K5MnZrNbO5F6 in P-421m
functional: r2SCAN+rVV10
unit-cell volume (Z = 2): 574.2 Å³

IrAl3 in P63/mmc
functional: LDA
unit-cell volume: 119.9 Å³
number of formula units Z: 2

TiRu3 in P63/mmc
functional: PBEsol
cell volume V: 110.2 Å³
number of atoms in the cell: 8

Hf3TaTi4Si8 in Pm
functional: PBEsol
cell volume V: 246.1 Å³
number of atoms in the cell: 16
volume per atom: 15.38 Å³

Pd4GeSi3 in Pm
functional: PET-OMat-S (machine-learned potential)
cell volume V: 123.7 Å³
number of formula units Z: 1

LiAuI4 in P21/c
functional: MACE-MPA-0+D3(BJ) (machine-learned potential)
unit cell volume (Z = 2): 386.8 Å³

Sc2ZrAlC in P4/mmm
functional: PET-OMAD-S (machine-learned potential)
conventional cell volume (5 atoms): 88.95 Å³

TaW6 in Fmmm
functional: r2SCAN
unit cell volume (Z = 4): 452.0 Å³